Calculated properties

crystal	symmetry	system	theory	result	experimental value
Mn2TlSbTe	I4mm	transition: Néel	r2SCAN fit to orders, Monte Carlo	Néel temperature by the fit to orders 371 K	-
CaPtN	Amm2	-	r2SCAN+rVV10	net magnetic moment 0.0 μB/atom	-
UAu2Al	Pnma	-	GGA-PBE	largest atomic moment 2.28 μB; magnetisation 0.00 T; size of the spin polarisation at Fermi level 0.0 %; lead of parallel spins over the best other order -29 meV per magnetic atom	-
ThGa2	I41/amd	-	GGA-PBEsol	product of λ and the phonons' mean square energy 14 meV²; logarithmic mean energy of the phonons that couple 12.2 meV	-
NaMoNF4	Cc	-	HSE	computed band gap 4.0 eV	-
ordered Cd0.5Zn0.5Te	P3m1	-	LDA	computed band gap 0.8 eV	-
NbO2(ClO2)	Cm	-	r2SCAN+rVV10	lowest optical vibration -40 cm⁻¹; highest vibration at Γ, with the longitudinal shift 976 cm⁻¹	-
boron subarsenide (B6As)	-	-	r²SCAN	density 3.59 g/cm³; energy above competing phases -180 meV/atom; cohesive energy 5.93 eV/atom	density = 3.583 g/cm³ (boron carbide type, rhombohedral, 300 K, X-ray)